Simulation summary

Q: What does r2SCAN+rVV10 shifted to the HSE06 gap give for Al1 In1 Se2 in C2/c, monoclinic?
A: The static index of refraction (electronic only) is 3.01, the electronic contribution to the dielectric constant is 9.05, the index of refraction n for 589 nm light is 3.13, the birefringence Δn at long wavelengths is 0.589, the birefringence Δn at 589 nm is 0.101 and the threshold energy for direct absorption of 1 per micrometer is 1.40 eV.